First-principles data

HSE06 hybrid DFT gives Cs4KF5 (R-3m) a unit cell volume (hexagonal axes) of 783.0 Å³ and a number of formula units Z of 3.

r2SCAN+rVV10 gives tetragonal BaAgSb (P4/nmm) a cell volume (Z = 2) of 184.9 Å³ and a volume per atom of 30.82 Å³.

WC gives trigonal Ge3STe2 (P-3m1) a volume of the conventional unit cell of 144.4 Å³ and a number of atoms in the cell of 6.

HSE06 hybrid DFT gives monoclinic Rb3Cr3Se5S (Cm) a unit cell volume (24 atoms) of 583.6 Å³.

PBE+U predicts that Ba2SrTi3O9 (Cmm2) (remark: doubtful: this method may have relaxed the cell to another structure than the given one) has a cell volume V of 390.6 Å³ and a number of atoms in the cell of 30.

PET-OMAD-S (machine-learned potential) gives scheelite-type lead molybdate a unit cell volume (24 atoms) of 353.5 Å³.

r2SCAN meta-GGA gives monoclinic Li2ScYS4 (C2/m) a conventional cell volume (Z = 2) of 305.8 Å³.

PET-OMAD-S (machine-learned potential) predicts that tetragonal VGeSi (I4mm) has a volume of the unit cell (6 atoms) of 80.11 Å³.